First-principles data

Cu3Sn4 in P-3; the learned potential PET-MAD, at its own relaxed structure and not DFT's; volume in a learned potential, at its own relaxed structure: 24.48 Å³ per atom; formation energy in a learned potential, at its own relaxed structures: 0.088 eV per atom; energy above rivals in a learned potential, at its own relaxed structures: 88 meV per atom